Simulation summary

Cd₈SeTe₇ in F4̄3m, antisite Se on the Cd sublattice, site 16e, (x, y, z) = (0.13, 0.13, 0.13), μ limit with the lowest defect E_form / r²SCAN+rVV10 with HSE06 band edges (remark: further charges may be stable) / midgap formation energy 1.83 eV
HfSiO₄ (hafnium silicate) in I4₁/amd, H interstitial defect, in the growth environment that most promotes this defect / r²SCAN with HSE06 band edges / midgap formation energy 1.79 eV